Calculated properties

| crystal | space group | system | method | result |
|---|---|---|---|---|
| tetragonal ordered InAs0.5P0.5 | I-42d, no. 122 | hole-type charge carriers | HSE06 + spin-orbit coupling | Seebeck coefficient at 300 K (doping 1e+18 per cm³) 458 μV/K; Seebeck coefficient at 300 K (doping 1e+19 per cm³) 266 μV/K; Seebeck coefficient at 300 K (doping 1e+20 per cm³) 113 μV/K; Seebeck coefficient at 300 K (doping 1e+21 per cm³) 44 μV/K |
| pyrite-type PdSb2 | - | hole-type charge carriers | HSE06 + spin-orbit coupling | Seebeck coefficient at 300 K (doping 1e+18 per cm³) 21 μV/K; Seebeck coefficient at 300 K (doping 1e+19 per cm³) 21 μV/K; Seebeck coefficient at 300 K (doping 1e+20 per cm³) 21 μV/K; Seebeck coefficient at 300 K (doping 1e+21 per cm³) 18 μV/K |
| orthorhombic CaInBr3 | Cmcm, no. 63 | hole-type charge carriers | r2SCAN + spin-orbit coupling | Seebeck coefficient at 300 K (doping 1e+18 per cm³) 549 μV/K; Seebeck coefficient at 300 K (doping 1e+19 per cm³) 353 μV/K; Seebeck coefficient at 300 K (doping 1e+20 per cm³) 171 μV/K |
| CuAu-ordered GaAs0.5P0.5 | - | hole-type charge carriers | r2SCAN + spin-orbit coupling | Seebeck coefficient at 300 K (doping 1e+18 per cm³) 454 μV/K; Seebeck coefficient at 300 K (doping 1e+19 per cm³) 265 μV/K; Seebeck coefficient at 300 K (doping 1e+20 per cm³) 116 μV/K; Seebeck coefficient at 300 K (doping 1e+21 per cm³) 40 μV/K |